Simulation summary

At the HSE06 level, Pb4SSe3 (P4/mmm, tetragonal) shows a calculated min. direct gap of 0.757 eV.
According to r2SCAN+rVV10, a (101) slab of TaOBr3 (C2/m, monoclinic) has a γ_surf of 0.15 J m-2.